Simulation summary

G0W0 from r2SCAN, with spin-orbit coupling where it matters, averaged at 300 K, over all directions gives SnTa2O6 (Pbcn) (start: r²SCAN, carriers: holes) an avg. mh* at the G0W0 level of 3.89 m_e.

G0W0 from r2SCAN, with spin-orbit coupling where it matters, averaged at 300 K, over all directions gives orthorhombic HgAg2GeSeS3 (Pmn21, #31) (start: r²SCAN, carriers: holes) an avg. mh* at the G0W0 level of 0.785 m_e.